{"formula": "ordered MnS0.75Se0.25", "sg": "Cm", "xc": "DFT-PBEsol", "remark": "not the ground state", "lowest optical phonon at the zone centre (negative if imaginary) [cm⁻¹]": 52.59}
{"formula": "Ca3IrGe3", "sg": "Cmcm", "xc": "DFT (r2SCAN)", "nearest neighbours (Ir–Ge) [Å]": 2.54, "nearest neighbours (Ge–Ge) [Å]": 2.63, "nearest neighbours (Ca–Ge) [Å]": 3.02}